Q: What does DFT (r2SCAN) give for Ca2MgPt3Si4 [P-4m2]?
A: The E_above_hull is 41 meV atom⁻¹, the cohesive energy is 5.02 eV/atom, the total DOS at the Fermi energy is 0.39 per eV per atom, the unrenormalised electronic heat capacity coefficient is 9.2 mJ/(mol K²), the volumetric mass density is 7.43 g/cc and the ΔH_f (incl. SOC) is -0.859 eV/atom.

Task: estimate the DFT (r2SCAN) result for Nb2TiGe6 [C222].
Answer: E_above_hull 10 meV atom⁻¹, cohesive energy 4.90 eV/atom, total DOS at the Fermi energy 0.23 per eV per atom, unrenormalised electronic heat capacity coefficient 4.95 mJ/(mol K²) and volumetric mass density 7.71 g/cc